DFT (r2SCAN) run on Fe₈Si₂B₃ (Pmmn) finished: volume = 9.9 Å³/atom